{"compound": "CoCu", "space_group": "P-6m2", "system": "(11-20) surface, 4.9 Å film", "method": "PBE", "remark": "doubtful", "degree of spin polarisation around E_F [%]": -68.35}